Calculated properties

Task: estimate the r2SCAN with spin–orbit coupling result for hole transport in orthorhombic Ce(AsO$_4$)F (space group Pnma).
Answer: Seebeck coefficient at 900 K (doping 1e+18 per cm³) 804 μV/K, Seebeck coefficient at 900 K (doping 1e+19 per cm³) 606 μV/K, Seebeck coefficient at 900 K (doping 1e+20 per cm³) 408 μV/K and Seebeck coefficient at 900 K (doping 1e+21 per cm³) 218 μV/K